Simulation summary

crystal  space group  method  remark  result
LaAl4  I4/mmm  r2SCAN  -  volume of the unit cell (10 atoms) 212.0 Å³
Yb6NbO12  R-3  PBEsol  doubtful: two programs disagree under PBEsol  volume of the unit cell (hexagonal axes, 57 atoms) 724.3 Å³; volume per atom 12.71 Å³
Ba2GaAl  R3m  HSE06+D3(BJ)  -  unit cell volume (hexagonal axes) 457.1 Å³; number of formula units Z 3
SrLaRu2Sn2  P4mm  r2SCAN+SOC  -  cell volume 154.7 Å³; number of atoms in the cell 6